Simulation summary

When zeta-vanadia is calculated with r²SCAN, the net magnetic moment is 0.00 μB/formula unit.